[GW (G0W0@r2SCAN)] ferroelectric lithium tantalate [#161]: calculated bandgap energy = 5.90 eV; vs observed: band gap = 4.8 eV
[PBEsol] delafossite copper scandium oxide [#166]: isotropic shear modulus μ (Hill approximation) = 47.09 GPa, polycrystalline Young's modulus (Hill) = 127.8 GPa, elastic modulus C11 = 218.7 GPa, elastic modulus C12 = 72.17 GPa, elastic modulus C13 = 109.9 GPa